Within r²SCAN + SOC, PtCo2 in Cmcm, no. 63 is found to have a magnetocrystalline anisotropy constant of 7.54 MJ/m³, a magnetic anisotropy energy (MAE) of 0.88 meV per magnetic atom, a magnetic anisotropy field H_K of 14 T, a κ (magnetic hardness) of 2.35, a BH_max limit of 340 kJ/m³ and a spin magnetization μ₀M of 1.31 T.
Sn2MnNa2S6 in C2/m, no. 12 was studied in r²SCAN + SOC, where its magnetocrystalline anisotropy constant equals 0.016 MJ/m³ and its magnetic anisotropy energy (MAE) equals 0.025 meV per magnetic atom.